DFT results

Crystal  Space group  Theory  Result
NiHfTe  P4/nmm, No. 129  r2SCAN+rVV10  cell volume (Z = 2) 124.6 Å³
Lu8O8H5F3  R3m  GGA-PBEsol  cell volume (hexagonal axes) 853.8 Å³; number of atoms in the cell 72
Ca3Ag2Al  Cmmm, No. 65  r²SCAN  cell volume 303.2 Å³; number of formula units Z 2; volume per atom 25.27 Å³
8H-SiC  -  GFN1-xTB (tight binding)  cell volume 180.5 Å³; number of formula units Z 8; volume per atom 11.28 Å³